Calculated properties

ordered YTe0.5Se0.5 (R3m) / r2SCAN / volume of the conventional unit cell (hexagonal axes) 318.9 Å³ / number of atoms in the cell 12 / volume per atom 26.58 Å³
Ba2SrZrH2O4 (P21/c) / r2SCAN / volume of the conventional unit cell 329.8 Å³ / number of formula units Z 2
KFeSe2 (C2/c) / r2SCAN / volume of the conventional unit cell (16 atoms) 448.1 Å³
In2PBi (I-42d) / PBEsol / volume of the conventional unit cell 491.4 Å³ / number of formula units Z 4
Pb2Si (Fm-3m) / PET-OMAD-S (machine-learned potential) / volume of the conventional unit cell 340.4 Å³ / number of formula units Z 4
BaCa2MgSi2O8 (P-3) / HSE06 / volume of the conventional unit cell 174.4 Å³ / number of formula units Z 1
Nb5Te (Cmmm) / r2SCAN / volume of the conventional unit cell 222.0 Å³ / number of atoms in the cell 12
ZrIr (Pm-3m) / B3LYP / volume of the conventional unit cell (Z = 1) 36.80 Å³ / volume per atom 18.40 Å³
Eu6Pt2Au (P-31m) / r2SCAN / volume of the conventional unit cell (Z = 1) 314.9 Å³ / volume per atom 34.99 Å³
Mo2Pd3 (I4/mmm) / r2SCAN / volume of the conventional unit cell (10 atoms) 149.6 Å³
CuAu-ordered InGaP2 (P-4m2) / r2SCAN / volume of the conventional unit cell (4 atoms) 91.60 Å³
NaCaOF (P4/mmm) / r2SCAN / volume of the conventional unit cell (4 atoms) 52.56 Å³
Sc4C3P (R-3m) / PET-OMat-S (machine-learned potential) / volume of the conventional unit cell (hexagonal axes, Z = 3) 341.0 Å³ / volume per atom 14.21 Å³
Fr2AuCl5 (P4/mmm) / r2SCAN (remark: doubtful: it relaxed to a cell whose proportions differ from the given one's by over 8%) / volume of the conventional unit cell (8 atoms) 295.6 Å³ / volume per atom 36.95 Å³
TiGeO4 (I-4) / HSE06 / volume of the conventional unit cell 257.8 Å³ / number of atoms in the cell 12 / volume per atom 21.49 Å³
SnBi (Cmce) / r2SCAN / volume of the conventional unit cell (Z = 8) 476.1 Å³
ordered WS0.5Te1.5 (Cm) / rVV10 (remark: doubtful: it relaxed to a cell whose proportions differ from the given one's by over 8%) / volume of the conventional unit cell 291.9 Å³ / number of atoms in the cell 12
zinc cyanamide (ZnCN2) (R-3m) / vdW-DF3-opt1 / volume of the conventional unit cell (hexagonal axes, Z = 3) 125.9 Å³ / volume per atom 10.49 Å³
In4Al3PAs6 (R3m) / r2SCAN / volume of the conventional unit cell (hexagonal axes) 1075 Å³ / number of formula units Z 3 / volume per atom 25.59 Å³
ordered CdSe0.75Te0.25 (Cm) / MACE-MPA-0 (machine-learned potential) / volume of the conventional unit cell 509.7 Å³ / number of atoms in the cell 16
K3F2Br (Immm) / LDA / volume of the conventional unit cell (12 atoms) 276.8 Å³ / volume per atom 23.07 Å³
aluminum antimonate (AlSbO4) (Cmmm) / r2SCAN / volume of the conventional unit cell (12 atoms) 122.4 Å³ / volume per atom 10.20 Å³
tantalum tetratelluride (TaTe4) (P4/mcc) / PBEsol / volume of the conventional unit cell 287.7 Å³ / number of atoms in the cell 10
Hf2NiSi2 (Immm) / r2SCAN+rVV10 / volume of the conventional unit cell (10 atoms) 153.0 Å³